Compound & Symmetry & Method & Result \\
\hline
BaSrPBr & R3m, no. 160 & HSE06 & volume 34.9 Å³/atom \\
Sc$_4$Cr$_5$MoO$_{24}$ & P2$_1$2$_1$2, no. 18 & r2SCAN+rVV10 & energy of formation -2.47 eV/atom \\
LaTe (lanthanum monotelluride) & P6$_3$/mmc, no. 194 & r2SCAN+rVV10 & net moment 0.00 μB/atom \\
MgHfAuB$_3$ & P-3m1, no. 164 & r²SCAN & shear modulus 105 GPa; Young's modulus 258 GPa \\